4H-SiC/a-Sc0.6Si0.4O1.7 interface by dielectric-dependent PBE0 (remark: a learned potential made the glass) → computed insulator gap 7.04 eV
GaN/a-Zr0.9La0.1O1.95 interface by dielectric-dependent PBE0 (remark: a learned potential made the glass) → computed insulator gap 5.564 eV
3C-SiC/a-AlO0.33N0.78 interface by dielectric-dependent PBE0 (remark: a learned potential made the glass; this method failed its lab check) → computed insulator gap 4.363 eV
amorphous ScYO3 on 4H-SiC by dielectric-dependent PBE0 (remark: a learned potential made the glass) → computed insulator gap 5.881 eV
GaN/a-Hf0.6In0.4O1.8 interface by dielectric-dependent PBE0 (remark: a learned potential made the glass) → computed insulator gap 4.527 eV
GaN/a-Nb0.6Hf0.4O1.97N0.22 interface by dielectric-dependent PBE0 (remark: a learned potential made the glass) → computed insulator gap 4.309 eV
4H-SiC/a-Al2O3 interface by dielectric-dependent PBE0 (remark: a learned potential made the glass) → computed insulator gap 7.250 eV
GaN/a-Y0.7Ta0.3O1.54N0.17 interface by dielectric-dependent PBE0 (remark: a learned potential made the glass) → computed insulator gap 5.269 eV
4H-SiC/a-Sn0.8Zr0.2O2 interface by dielectric-dependent PBE0 (remark: a learned potential made the glass) → computed insulator gap 3.491 eV
Ga2AsSb/a-Si0.9Ga0.1O1.42N0.35 interface by dielectric-dependent PBE0 (remark: a learned potential made the glass; this method failed its lab check) → computed insulator gap 7.387 eV
amorphous Nb2O5 on InGaAs2 by dielectric-dependent PBE0 (remark: a learned potential made the glass; this method failed its lab check) → computed insulator gap 5.268 eV